Simulation summary

When Ag2MgSr2 in C2/c, no. 15 is calculated with DFT-r2SCAN, the daylight transmission at 10 nm thickness is 46 %, the hyperbolic bandwidth is 0.00 eV and the average interband dielectric loss factor ε″ over the 800–2500 nm band is 40.

We ran r2SCAN+rVV10 with HSE06 band edges on Pnnm FeP2(001) on I-42m Zr3GeO8(101) and found that its valence-band offset (FeP2 minus Zr3GeO8) is 3.03 eV and its conduction-band offset (FeP2 minus Zr3GeO8) is -1.07 eV.

When electron transport in Zn2Si2As3P in C2, no. 5 is calculated with r2SCAN+SOC, the peak relaxation-time-normalized power factor at 600 K with S at least 100 μV K⁻¹ in absolute value is 31 ×10¹⁰ W/(m K² s).

When the (123) surface of LiZnGeTaN4 in I-4 is calculated with DFT-r2SCAN (remark: may be polar), the specific surface energy is 1.89 J/m².

We ran DFT-r2SCAN on Sn6V6Y in P6/mmm, no. 191 and found that its C11 is 252 GPa, its C12 is 74.3 GPa, its C13 is 59.4 GPa, its C33 is 270 GPa and its C44 is 80.5 GPa.

We ran r2SCAN with HSE06 band edges on Sn substituting for Ga in wurtzite GaP in P63mc, no. 186 (at the allowed chemical potentials that minimize its formation energy) and found that its formation energy (EF = Eg/2) is 0.57 eV.

When RhSb3 in Im-3, no. 204 is calculated with r2SCAN+SOC (remark: The undoped crystal's own electrons and holes change the coefficient by 10 μV/K or more up to 10¹⁸ per cm³ at 300 K, up to 10¹⁹ at 600 K and up to 10¹⁹ at 900 K, and the second set's often at heavier doping and lower temperature too. Those values hang on the gap, and on giving electrons and holes the same relaxation time. HSE06 gives these bands a gap of 0.09 eV), the intrinsic electron or hole concentration at 300 K is 9.9e+17 cm⁻³, the intrinsic electron or hole concentration at 600 K is 6.7e+18 cm⁻³ and the intrinsic electron or hole concentration at 900 K is 2e+19 cm⁻³.

We ran DFT-r2SCAN on Sn2PtOsNb2 in I-42d, no. 122 and found that its energy spacing of the two uppermost valence bands is 0.00 eV.